With r²SCAN, we obtain for Li₂Co₂Ge₂O₇ (space group Ama2) a magnetic moment of 0.00 μB per formula unit.
Calculations on RbFeSe2 (space group I-4m2) with HSE06 yield a total spin moment of 0.00 μB/formula unit.
With PBE, we obtain for Sc₇BCl₁₂ (space group R3̄) a net magnetic moment of 1.56 μB per formula unit.
With r²SCAN+rVV10, we obtain for Ca3Cu2Be2As4 (space group P-3m1) a magnetic moment of 0.00 μB per formula unit.
With r²SCAN, we obtain for LuFeO₃ (space group Cc) a net moment m per formula unit of 0.00 μ_B.
Calculations on BaLaZnRuO₆ (space group P1) with r²SCAN yield a total spin moment of 0.00 μB/formula unit.
Calculations on Ba₃MgAu₅ (space group Pnma) with r²SCAN yield a total magnetic moment per formula unit of 0.00 μB.
With r²SCAN+rVV10, we obtain for KPbCl₅ (space group R32) a magnetic moment of 0.00 μB per formula unit.
Calculations on Y₂GeTe₄ (space group Fd3̄m) with r²SCAN+rVV10 yield a net magnetisation of 0.00 μB per formula unit.
With HSE06, we obtain for Sr5V3O12F (space group P63/m) a total spin moment of 0.00 μB per formula unit.
Calculations on CeHg2O2F4 (space group P-3m1) with r²SCAN+rVV10 yield a net magnetisation of 0.00 μB per formula unit.
With PBE, we obtain for CaIrSn₃ (space group I4mm) a magnetic moment per formula unit of 0.00 μB.
Calculations on CaV₂O₅ (space group Pmmn) with r²SCAN+rVV10 yield a net moment of 0.00 μB/formula unit.
With r²SCAN+rVV10, we obtain for Pb3TiO5 (space group P21) a total spin moment of 0.00 μB per formula unit.
Calculations on RaThBr₆ (space group C2/c) with r²SCAN yield a net magnetic moment of 0.00 μB per formula unit.
With r²SCAN, we obtain for ScZr₃Al₈ (space group R3m) a magnetic moment per formula unit of 0.35 μB.